Computed values

r2SCAN run on Sc4ZrP5 (#194), spin-orbit: if heavy finished: logarithmic mean energy of the phonons that couple in r2SCAN, with any correction for spin-orbit coupling = 20.8 meV, London penetration depth without defects in r2SCAN, with any correction for spin-orbit coupling = 122 nm, coherence length without defects in r2SCAN, with any correction for spin-orbit coupling = 30 nm, spread of the superconducting gap over the Fermi surface in r2SCAN, with any correction for spin-orbit coupling = 67 %, product of λ and the phonons' mean square energy in r2SCAN, with any correction for spin-orbit coupling = 458 meV²
r2SCAN run on Ho2NiSi (Amm2), spin-orbit: if heavy finished: logarithmic mean energy of the phonons that couple in r2SCAN, with any correction for spin-orbit coupling = 12.0 meV, London penetration depth without defects in r2SCAN, with any correction for spin-orbit coupling = 92 nm, coherence length without defects in r2SCAN, with any correction for spin-orbit coupling = 2451 nm, product of λ and the phonons' mean square energy in r2SCAN, with any correction for spin-orbit coupling = 106 meV²